Al2NiNd (Cmcm), +1% uniaxial strain along [001] | PBEsol (remark: doubtful: the run may have ended in a false, metastable or unconverged electronic or spin state) | total magnetic moment per atom 0.91 Bohr magnetons per atom
CsK2Ag3Sb2 (R-3m) | r2SCAN+rVV10 | mh* (ab plane) 0.80 m_e | hole eff. mass (c direction) 0.53 m_e
C14H21NO (P21) | r2SCAN+rVV10 | cell volume per atom 7.8 Å3/atom
MoTiAs2 (Pmc21) | r2SCAN | cell volume per atom 16.7 Å3/atom